With PET-OMat-S (machine-learned potential), we obtain for TaCr2 [Fd-3m] (+0.75% biaxial strain in the (111) plane) a strain energy per atom of 1.612 meV per atom and a mean in-plane stress (negative in compression) of 2.456 GPa.
Calculations on BaSrCa2Sb2O [I4mm] (-3.6% biaxial strain in the (001) plane, other dimensions held) with SevenNet-0 (machine-learned potential) yield a strain energy per atom of 24.58 meV per atom and a mean in-plane stress (negative in compression) of -4.025 GPa.
Calculations on TaCoAg [Cmcm] (+1.6% uniaxial strain along [010], other dimensions held) with EAM (force field) (remark: doubtful: it relaxed to a cell whose proportions differ from the given one's by over 8%) yield a strain energy per atom of 2.121 meV per atom and a σ (uniaxial, tension positive) of 2.714 GPa.
With DFT-PBEsol, we obtain for In2Ge2O7 [Fd-3m] (+1.5% biaxial strain in the (111) plane) a strain energy per atom of 3.900 meV per atom and a mean in-plane stress (negative in compression) of 4.121 GPa.
With WC, we obtain for ZnV2O6 [Amm2] (+2% biaxial strain in the (001) plane) a strain energy per atom of 6.130 meV per atom and a mean in-plane stress (negative in compression) of 3.127 GPa.
With PET-MAD-S 1.6 (machine-learned potential), we obtain for Ni3N [P6322] (-3% uniaxial strain along [11-20], other dimensions held) a strain energy per atom of 8.708 meV per atom and a σ (uniaxial, tension positive) of -9.998 GPa.
Calculations on Sn2Ge2SSe3 [Pm] (+1% biaxial strain in the (001) plane) with rev-vdW-DF2 yield a strain energy per atom of 1.289 meV per atom and a mean in-plane stress (negative in compression) of 0.790 GPa.
Calculations on BaCd2P2 [P-3m1] (-3% biaxial strain in the (11-20) plane) with DFT-PBEsol yield a strain energy per atom of 18.25 meV per atom and a mean in-plane stress (negative in compression) of -3.999 GPa.
With WC, we obtain for half-Heusler ZrRuTe (+2.4% uniaxial strain along [111]) a strain energy per atom of 6.063 meV per atom and a σ (uniaxial, tension positive) of 3.772 GPa.
Calculations on Cd3Se2Te [P3m1] (+3% biaxial strain in the (0001) plane) with DFT-PBEsol yield a strain energy per atom of 12.55 meV per atom and a mean in-plane stress (negative in compression) of 2.164 GPa.
Calculations on La4NiO8 [Cmmm] (+4.5% shear strain between [010] and [001]) with DFT-PBEsol yield a strain energy per atom of 1.769 meV per atom and a shear stress τ of 3.183 GPa.
With PET-OMat-S+D3(BJ) (machine-learned potential), we obtain for ZnGeN2 [I-42d] (-0.5% biaxial strain in the (001) plane) a strain energy per atom of 0.406 meV per atom and a mean in-plane stress (negative in compression) of -1.155 GPa.
Calculations on B4P3Sb [P3m1] (+1% uniaxial strain along [1-100]) with DFT-r2SCAN yield a strain energy per atom of 1.387 meV per atom and a σ (uniaxial, tension positive) of 3.326 GPa.
With DFT-HSE06, we obtain for NbCo2 [P63/mmc] (-4.5% biaxial strain in the (10-10) plane, other dimensions held) (remark: doubtful: the reference from which the result counts may be unsound) a strain energy per atom of 60.27 meV per atom and a mean in-plane stress (negative in compression) of -18.94 GPa.
With r2SCAN+SOC, we obtain for double perovskite NaLa2TaO6 (-0.8% biaxial strain in the (010) plane) a strain energy per atom of 0.993 meV per atom and a mean in-plane stress (negative in compression) of -1.452 GPa.
With GFN1-xTB (tight binding), we obtain for alpha-Ti (-2% uniaxial strain along [0001]) a strain energy per atom of 3.372 meV per atom and a σ (uniaxial, tension positive) of -3.565 GPa.